Crystal  Space group  Method  Result
orthorhombic Bi<sub>2</sub>I<sub>4</sub>O<sub>13</sub>  No. 19  revPBE+D3  volume of the conventional unit cell (76 atoms) 1217 Å³
monoclinic Nb<sub>2</sub>W<sub>2</sub>S<sub>6</sub>TeSe  No. 6  vdW-DF-cx  cell volume 236.6 Å³; number of formula units Z 1
orthorhombic Y<sub>3</sub>RhPd<sub>2</sub>In<sub>2</sub>Sn  No. 38  PBEsol  unit cell volume 376.3 Å³; number of formula units Z 2
LiIBr2  R-3m  PET-OMat-S (machine-learned potential)  conventional cell volume (hexagonal axes, 12 atoms) 390.6 Å³
monoclinic InHf<sub>29</sub>N<sub>40</sub>  No. 12  r²SCAN  unit-cell volume 1842 Å³; number of formula units Z 2
trigonal Au<sub>2</sub>Cd<sub>3</sub>  No. 164  HSE06  unit cell volume 107.4 Å³; number of formula units Z 1
orthorhombic Tl<sub>2</sub>HgSe<sub>2</sub>  No. 55  HSE06  unit cell volume 336.5 Å³; number of atoms in the cell 10
monoclinic Cr<sub>2</sub>Ga<sub>2</sub>Se<sub>3</sub>S<sub>3</sub>  No. 8  vdW-DF2  unit cell volume 463.3 Å³; number of formula units Z 2
Zr6PtAg  Pm-3  r²SCAN+SOC  unit-cell volume (8 atoms) 165.6 Å³
B20 NiSi  -  PBEsol  volume of the conventional unit cell (8 atoms) 89.23 Å³
cubic KBaScH<sub>6</sub>  No. 216  r²SCAN+rVV10  conventional cell volume 579.6 Å³; number of atoms in the cell 36
cubic Na<sub>3</sub>AsS<sub>4</sub>  No. 217  LDA  cell volume V 324.1 Å³; number of formula units Z 2; volume per atom 20.26 Å³